First-principles data

Task: estimate the N12 result for AgO [P42/mmc, #131].
Answer: unit cell volume 57.86 Å³ and number of atoms in the cell 4

Task: estimate the PBE result for wurtzite InN [P63mc, #186].
Answer: unit cell volume (4 atoms) 64.26 Å³

Task: estimate the LDA result for rock salt SeSn.
Answer: unit cell volume (8 atoms) 210.9 Å³

Task: estimate the r2SCAN result for Nb2Al [I4/mmm].
Answer: unit cell volume (Z = 2) 104.6 Å³ and volume per atom 17.44 Å³

Task: estimate the PBEsol result for Sc2AlN3 [I4/mmm].
Answer: unit cell volume (12 atoms) 124.6 Å³

Task: estimate the PBEsol result for AlMo3Nb3Pt [Pmm2, #25].
Answer: unit cell volume 127.3 Å³ and number of atoms in the cell 8

Q: What does HSE06 give for Hg2STe3Zn2 [Pm, #6]?
A: The unit cell volume (8 atoms) is 237.4 Å³.

Task: estimate the r2SCAN result for B2Cr2Si [Cmmm, #65].
Answer: unit cell volume (Z = 2) 87.50 Å³

Q: What does r2SCAN give for AsGaInP [R3m, #160]?
A: The unit cell volume (hexagonal axes) is 291.0 Å³, the number of formula units Z is 3 and the volume per atom is 24.25 Å³.

Q: What does r2SCAN give for BiFePd6 [Fm-3m, #225]?
A: The unit cell volume is 505.6 Å³ and the number of formula units Z is 4.

Task: estimate the LDA result for Fe4PdPt [F-43m, #216].
Answer: unit cell volume (24 atoms) 284.8 Å³ and volume per atom 11.87 Å³

Task: estimate the r2SCAN result for CuAu-ordered AlGaAs2 [P-4m2].
Answer: unit cell volume 91.24 Å³ and number of atoms in the cell 4